Calculated properties

GaAlBAs3 (Imm2, No. 44) / MN15-L / average electron effective mass: 0.35 m₀
CdC4N2H4Cl2 (C2/m, No. 12), n-type carriers / HSE06 + SOC / thermoelectric power (TEP) at 300 K with doping of 1e+18 per cubic centimetre: -565 μV/K / thermoelectric power (TEP) at 300 K with doping of 1e+19 per cubic centimetre: -368 μV/K / thermoelectric power (TEP) at 300 K with doping of 1e+20 per cubic centimetre: -182 μV/K / thermoelectric power (TEP) at 300 K with doping of 1e+21 per cubic centimetre: -50 μV/K
La3BiO7 (Cmcm, No. 63) / r2SCAN / F_vib including zero-point energy at 50 K: 51 meV atom⁻¹ / F_vib including zero-point energy at 100 K: 49 meV atom⁻¹ / F_vib including zero-point energy at 200 K: 36 meV atom⁻¹ / F_vib including zero-point energy at 298 K: 15 meV atom⁻¹ / F_vib including zero-point energy at 600 K: -89 meV atom⁻¹ / F_vib including zero-point energy at 1000 K: -285 meV atom⁻¹
C6H2Ag2N2O4 (P43) / r²SCAN+rVV10 / energy above the convex hull: 264 meV atom⁻¹ / cohesive energy per atom: 5.24 eV atom⁻¹ / volumetric mass density: 3.80 g cm⁻³